{"compound": "a-Si₁₀Ge₈Ga₇Te₇₅", "method": "HSE06", "remark": "a learned potential made the glass", "calculated electronic gap not counting tail states [eV]": 1.331}
{"compound": "Ni3In2Ge", "space_group": "P6/mmm", "system": "-1.6% biaxial strain in the (11-20) plane", "method": "HSE06", "min. optical phonon freq. at Γ (imag. as negative) [cm^-1]": -29.10}
{"compound": "trigonal HgBiNaCl₆", "space_group": "P3̄1c", "method": "r2SCAN+rVV10", "formation energy [eV per atom]": -1.29}
{"compound": "Mg3Zn2O5", "space_group": "I4/mmm", "system": "+3.6% shear strain between [001] and [100]", "method": "rigid-ion Morse (force field)", "elastic strain energy [meV/atom]": 4.222, "tangential stress [GPa]": 4.026}